DFT results

- NiAs-type BaO in P63/mmc: r2SCANh volume of the conventional unit cell (4 atoms) 81.76 Å³, volume per atom 20.44 Å³
- Na1 O6 V1 W1 in Cm, #8: DFT (r2SCAN) volume of the conventional unit cell (Z = 2) 231.3 Å³
- Cd1 Hg1 Se1 Te1 in P3m1, #156: DFT (PBE) volume of the conventional unit cell 133.2 Å³, number of formula units Z 1, volume per atom 33.30 Å³
- SbSeI in Pnma: HSE06+D3 volume of the conventional unit cell 354.1 Å³, number of formula units Z 4